DFT results

crystal; symmetry; functional; remark; result
sodium thallium beryllium fluoride NaTl₃Be₂F₈; P3̄m1; HSE; -; "cell volume V 222.0 Å³; number of atoms in the cell 14"
Pt-Rh-Al compound PtRh₄Al₅; P4/m; GGA-PBEsol; -; "cell volume V 133.8 Å³; number of atoms in the cell 10; volume per atom 13.38 Å³"
gallium aluminum phosphide GaAl₄P₅; Imm2; GFN1-xTB (tight binding); -; cell volume V (20 atoms) 432.5 Å³
InSnRbBr₄Cl₂; C2; GGA-PBEsol; -; "cell volume V (18 atoms) 656.2 Å³; volume per atom 36.45 Å³"
SnHgAg₂SeS₃; Cm; HSE; -; "cell volume V 411.3 Å³; number of formula units Z 2"
potassium bismuth technetium oxide KBiTc₂O₆; Pmn2₁; r2SCAN+rVV10; -; "cell volume V 246.8 Å³; number of formula units Z 2; volume per atom 12.34 Å³"
galena (lead monosulfide); Fm3̄m; LDA; -; cell volume V (Z = 4) 198.8 Å³
InBNSb; P3m1; SevenNet-0 (machine-learned potential); doubtful: it relaxed to a cell whose proportions differ from the given one's by over 8%; "cell volume V (Z = 1) 71.14 Å³; volume per atom 17.79 Å³"